Computed values

With DFT (r2SCAN), we obtain for Hf4Cd4InB6 in P3m1, #156 a magnetization M of 0.00 Bohr magnetons per atom.
Calculations on Cu2ZnSiS2Se2 in Fmm2 (at 6 GPa) with DFT (r2SCAN) (remark: without LO-TO splitting) yield a highest Γ-point phonon frequency of 495 cm⁻¹.
With r²SCAN+rVV10, we obtain for Ag2SnTe2S in Cmc2_1, #36 (temperature: 300 K) a phonon frequency at which cumulative κ_lat reaches 50% of the total of 17 cm⁻¹ and a phonon frequency at which cumulative κ_lat reaches 90% of the total of 72 cm⁻¹.
Calculations on Co2Te in Cmcm, #63 with r²SCAN+rVV10 yield a C11 of 101 GPa, a C12 of 24.0 GPa, a C13 of 10.6 GPa, a C22 of 42.8 GPa, a C23 of 26.8 GPa and a C33 of 115 GPa.
Calculations on RbBaAsI6 in P312, #149 with r²SCAN+rVV10 yield a Ba quadrupolar coupling constant CQ (absolute value) of 31.0 MHz, a max. NQR freq. (Ba) of 15.5 MHz, an As-site Vzz of 0.132 ×10²¹ V/m², a (Vxx − Vyy)/Vzz at the As site of 0.00, an As quadrupolar coupling constant CQ (absolute value) of 0.991 MHz and a max. NQR freq. (As) of 0.495 MHz.
With r²SCAN shifted to the HSE06 gap, we obtain for FrCuZrS3 in Cmcm a RI at 589 nm (along a) of 2.95, a refractive index nb at 589 nm of 2.61 and a RI at 589 nm (along c) of 3.29.
With DFT (PBEsol), we obtain for ordered Sn0.5Si0.375Ge0.125 in P3m1, #156 ((0001) plane strained biaxially by +0.75%) an elastic strain energy of 1.122 meV/atom and a ⟨σ∥⟩ (tension positive) of 1.000 GPa.
Calculations on BiSnSe2Br in Pnma, #62 with hybrid DFT (HSE06) yield a calculated lowest direct bandgap of 1.43 eV and a calculated band gap with SOC of 0.85 eV.
Calculations on holes in Mg(ClO3)2·2H2O in P21/c with r²SCAN + SOC yield a thermoelectric power (TEP) at 300 K with doping of 1e+18 per cubic centimetre of 671 uV/K, a thermoelectric power (TEP) at 300 K with doping of 1e+19 per cubic centimetre of 474 uV/K, a thermoelectric power (TEP) at 300 K with doping of 1e+20 per cubic centimetre of 284 uV/K and a thermoelectric power (TEP) at 300 K with doping of 1e+21 per cubic centimetre of 140 uV/K.
With DFT (r2SCAN), we obtain for C4H5CdClN2O3 in P2_1/c, #14 a r²SCAN bandgap excluding SOC of 4.45 eV.
Calculations on tetragonal Mo5Si3 (110)/rhombohedral GeTe (11-20), coincidence cell 2 with r²SCAN+rVV10 yield a shortest nearest-neighbour distance across the interface of 2.34 angstrom and an interface dipole of 0.0582 eV.
With DFT (PBEsol), we obtain for cesium sodium scandium chloride double perovskite ((001) plane strained biaxially by +1%) (remark: doubtful: the result may have an error that comes from the set-up or the analysis) an electron band mass of 2.76 mₑ.
With r²SCAN+rVV10 with HSE06 band edges, we obtain for Fddd TiSi2(001) on Fm-3m CaO(100) (remark: this method failed a lab check: a barrier's change between two metals on one substrate) an n-type barrier height of 1.49 eV and a p-type barrier height of 3.82 eV.
Calculations on the (100) surface of forsterite (Mg2SiO4) in Pnma (ending in Mg over 2 O, from the bulk band edges) with hybrid DFT (HSE06) yield a CBM depth below vacuum of -0.03 eV.
With r²SCAN+U+rVV10, we obtain for TlAgMoCl6 in P2_1, #4 a distance to the convex hull of 54 meV/atom, a density of 4.47 g cm⁻³ and a ΔEf with SOC of -0.978 eV/atom.
With DFT (PBEsol), we obtain for Ag2Si in P4/nmm, #129 a minimum optical phonon frequency ω_min at the Γ point (imaginary modes negative) of 43.19 cm⁻¹.